PdMg3Sc4 (P4/mmm) / DFT (r2SCAN) / number of 3d electrons per scandium atom in filled states: 2.0 / centre of gravity of the occupied Sc 3d states with respect to the Fermi energy: -1.17 eV / number of 4d electrons per palladium atom in filled states: 9.3 / centre of gravity of the occupied Pd 4d states with respect to the Fermi energy: -3.58 eV
Pr2Si (Pnma) / DFT (r2SCAN) / ρ_calc: 5.87 g/cm^3 / E_hull (compound itself excluded from the hull): 20 meV/atom / total density of states (TDOS) at EF: 0.40 per eV per atom
bcc Nb(110) on monoclinic LaVO4(010) / r²SCAN+rVV10 (remark: this method failed a lab check: work of separation) / separation work: 2.05 J/m²
Ta2SbSe2 (P21/m) / r²SCAN+D3 / ρ_calc: 10.10 g/cm^3 / E_hull (compound itself excluded from the hull): 14 meV/atom / total density of states (TDOS) at EF: 0.30 per eV per atom